Simulation summary

Calculations on BaNi2O7Ti2 [I4/mmm] with HSE06 (remark: not the ground state) yield a net moment of 4.00 μB per formula unit.

Calculations on Ba3Ge4O14V2 [C2] with PBE+U yield a net moment of 0.00 μB per formula unit.

With r2SCAN, we obtain for B20-type GeMn (remark: other calculations of this phase find no net moment) a net moment of 2.52 μB per formula unit.

With optPBE-vdW, we obtain for BaRhSO6 [P312] (remark: another spin order may be lower) a net moment of 1.0 μB per formula unit.

With r2SCAN+rVV10, we obtain for MnMoO4 [C2/m] a net moment of 0.00 μB per formula unit.

Calculations on Rh3Tc [R-3m] with r2SCAN yield a net moment of 0.00 μB per formula unit.

With r2SCAN+rVV10, we obtain for PbS [Cmcm] a net moment of 0.00 μB per formula unit.

With r2SCAN, we obtain for Ba4Cu2O9Sc2 [Fmmm] a net moment of 0.00 μB per formula unit.

Calculations on O9RuSr3TiZr [P3m1] with LDA+U (remark: another spin order may be lower) yield a net moment of 2.02 μB per formula unit.

With r2SCAN+rVV10, we obtain for Mg5NdSb4 [P-3m1] (remark: 4f moments left out) a net moment of 0.00 μB per formula unit.

Calculations on Cu6DyNaO8 [Pm-3] with r2SCANh (remark: 4f moments left out) yield a net moment of 0.00 μB per formula unit.

With r2SCAN, we obtain for BaNb3O6V [Pmmm] a net moment of 0.00 μB per formula unit.

Calculations on BaH7Ru2 [Cmmm] with r2SCAN yield a net moment of 0.00 μB per formula unit.

With PBEsol, we obtain for AlC2Zr3 MAX phase a net moment of 0.00 μB per formula unit.

With PBEsol, we obtain for FeTe2Zn [Pmmm] a net moment of 0.00 μB per formula unit.

Calculations on Ga2Zr [P4/nmm] with r2SCAN yield a net moment of 0.00 μB per formula unit.

With LDA, we obtain for PtCo2Al [I-4m2] (remark: another spin order may be lower) a net moment of 2.53 μB per formula unit.

Calculations on CoFe [Cmmm] with PBEsol yield a net moment of 4.35 μB per formula unit.

Calculations on Ba2S3Zn [Pnma] with HSE06 yield a net moment of 0.00 μB per formula unit.

Calculations on Pb2InSbO6 [R3] with r2SCAN+rVV10 yield a net moment of 0.00 μB per formula unit.

With r2SCAN, we obtain for Cs2KAlP2 [Ibam] a net moment of 0.00 μB per formula unit.

Calculations on ClF4RbRu [Ima2] with r2SCAN yield a net moment of 0.00 μB per formula unit.

Calculations on ZrNiGa [P-62m] with r2SCAN yield a net moment of 0.00 μB per formula unit.

Calculations on Sr2LaNi [P-3m1] with r2SCAN yield a net moment of 0.63 μB per formula unit.

Calculations on Fe2Ni3Y [Cmmm] with r2SCAN yield a net moment of 6.53 μB per formula unit.

Calculations on Heusler MnNi2Sb with r2SCAN yield a net moment of 4.33 μB per formula unit.

Calculations on HgAsO3 [P-31m] with r2SCAN+rVV10 yield a net moment of 0.00 μB per formula unit.

With PBEsol, we obtain for NiAs-type CrTe [P63/mmc] a net moment of 3.38 μB per formula unit.

With r2SCAN, we obtain for Fe4Ni5 [Immm] a net moment of 15.27 μB per formula unit.

With r2SCAN, we obtain for AcCuSe2 [Pnma] a net moment of 0.00 μB per formula unit.

With r2SCAN+rVV10, we obtain for Al2BaSi2 [I4/mmm] a net moment of 0.00 μB per formula unit.

With r2SCAN, we obtain for Co2OsSbSc12Si2 [Immm] a net moment of 0.00 μB per formula unit.